Q: What does DFT-r2SCAN give for europium stannate in Fd-3m (at T = 300 K)?
A: The 50% thermal conductivity accumulation frequency at 100 nm grain size is 71 cm⁻¹ and the 90% thermal conductivity accumulation frequency at 100 nm grain size is 219 cm⁻¹.

Q: What does DFT-HSE06 give for F-43m CuBr(110) on F-43m ZnSe(110) (remark: not checked against measurements)?
A: The ΔE_v (film relative to the substrate) is 0.48 eV and the ΔE_c (film relative to the substrate) is 0.31 eV.

Q: What does r2SCAN-L give for Ta2AlC MAX phase in P6_3/mmc (remark: the same as without the splitting, since it is a metal in r²SCAN-L)?
A: The top Γ-point phonon frequency ν_max with the long-range dipole-dipole (LO-TO) correction is 650 cm⁻¹.

Task: estimate the DFT-r2SCAN result for TaV2B4 in Immm.
Answer: density of states at the Fermi level 0.37 per eV per atom

Q: What does DFT-r2SCAN give for TiNb5C6 in C2/m?
A: The electric field gradient (EFG) V_zz at titanium nuclei is -0.08 ×10²¹ V/m², the Ti quadrupolar asymmetry parameter η_Q is 0.23, the magnitude of e²qQ/h at the Ti site is 0.460 MHz and the highest nuclear quadrupole resonance frequency of titanium is 0.098 MHz.

Task: estimate the r2SCAN+D3(BJ) result for HgSbP in Cm (-0.8% uniaxial strain parallel to [010]).
Answer: lowest optical phonon frequency at Γ (imaginary shown as negative) 25.18 cm⁻¹

Q: What does r2SCAN+rVV10 give for CeCmBr6 in Amm2?
A: The average atomic basin volume of cerium from Bader analysis is 20.1 Å^3, the mean Bader volume per curium atom is 19.6 Å^3 and the average atomic basin volume of bromine from Bader analysis is 33.1 Å^3.

Q: What does r2SCAN+rVV10 give for Ba8Rh2O in C2/m?
A: The electric field gradient (EFG) V_zz at rhodium nuclei is 3.18 ×10²¹ V/m², the Rh quadrupolar asymmetry parameter η_Q is 0.82, the electric field gradient (EFG) V_zz at oxygen nuclei is 0.85 ×10²¹ V/m², the O quadrupolar asymmetry parameter η_Q is 0.13, the magnitude of e²qQ/h at the O site is 0.528 MHz and the highest nuclear quadrupole resonance frequency of oxygen is 0.158 MHz.